DFT results

compound & symmetry & functional & result \\
\hline
Hf₂Nb₃V₃S₁₂ & #1 & MACE-MPA-0 (machine-learned potential) & conventional cell volume (20 atoms) 405.7 Å³ \\
Ti2SSeTe2 & Pm & HSE06+D3(BJ) & conventional cell volume 131.6 Å³; number of atoms in the cell 6 \\
BaSn₄ & #139 & r2SCAN meta-GGA & conventional cell volume 325.9 Å³; number of atoms in the cell 10 \\
Cr3Si-type Nb₃Sb & - & PET-OMat-S (machine-learned potential) & conventional cell volume (Z = 2) 150.5 Å³ \\